- Rb3Y3NpTe8 (space group R-3m): r2SCAN+rVV10 me* 3.60 m_0
- Sr2ZnRuO5 (space group Cmc21): DFT (r2SCAN) me* 17.00 m_0
- C6H10N2O4 (space group Ibam), at 4 GPa: rVV10 me* 2.87 m_0
- Y2(CO3)3 (space group I213): DFT (r2SCAN) me* 5.60 m_0
- AgGaP2Se6 (space group P-31c), -1% (0001) biaxial strain: r2SCAN+D3(BJ) me* 0.22 m_0
- Li5NBr2 (space group Immm): DFT-PBEsol me* 0.35 m_0
- SrVAsO6 (space group P312): DFT-PBEsol me* 0.97 m_0
- K5NaO3 (space group C2/m): DFT (r2SCAN) me* 0.43 m_0
- Cd2Hg4S3Se3 (space group P3m1): hybrid DFT (HSE06) me* 0.05 m_0
- Ba2Zn(BO3)2 (space group R-3m): DFT (r2SCAN) me* 0.47 m_0
- CsLiPu2F8 (space group P2/m): DFT (r2SCAN) me* 41.00 m_0
- K2AgPuCl8 (space group P2/m): r2SCAN+rVV10 me* 1.60 m_0
- BaHoIO6 (space group P312): DFT (r2SCAN) me* 0.62 m_0
- Fe3O4 (space group Imma): r2SCAN+U me* 2.20 m_0
- Sn2Cd3Hg3Se2Te6 (space group P1): DFT (r2SCAN) me* 0.24 m_0
- NaAlTe2 (space group P-3m1): DFT (r2SCAN) me* 0.34 m_0
- Cs2NaAlAs2 (space group Ibam): r2SCAN+rVV10 me* 0.60 m_0
- ZrP2O6H2 (space group P-3m1), +1.6% biaxial strain in (0001), no Poisson relaxation: rev-vdW-DF2 me* 0.94 m_0
- KBr·H2O (space group Pmma): r2SCAN+rVV10 me* 0.46 m_0
- Sr2InO3F (space group P4/nmm): DFT-PBEsol me* 0.35 m_0
- K2SrGeO4 (space group I-4): DFT (r2SCAN) me* 0.44 m_0
- CaB2O4 (space group Cccm): DFT (r2SCAN) me* 1.20 m_0
- Mg4VO5 (space group I4/m): TASK (remark: not the ground state; doubtful) me* 1.14 m_0
- Al4InNPAs3 (space group Cm): TASK me* 0.24 m_0
- RbMgAgTe2 (space group I-4m2): DFT (r2SCAN) me* 0.19 m_0
- La2MgSnO6 (space group P21/c): DFT (r2SCAN) me* 0.70 m_0
- Ba3WP4 (space group Pbca): r2SCAN+rVV10 me* 1.80 m_0
- RuPSe (space group P21/c): DFT (r2SCAN) me* 1.30 m_0
- Er2CdS4 (space group Fd-3m): DFT (r2SCAN) me* 0.27 m_0
- C30H32N2O8 (space group P-1): r2SCAN+rVV10 me* 44.00 m_0
- AgCuIn2Se4 (space group I-4): r2SCAN+rVV10 me* 0.04 m_0
- AgZnPS4 (space group Pna21): DFT (r2SCAN) me* 1.20 m_0